Simulation summary

1. Au2Pd5Y in P4/mmm: DFT-r2SCAN formation enthalpy -0.47 eV/atom
2. marcasite-type ruthenium diphosphide: DFT-r2SCAN formation enthalpy -0.69 eV/atom